First-principles data

Calculations on elpasolite SmNaCs2F6 with r²SCAN yield a volume of 19 Å³/atom.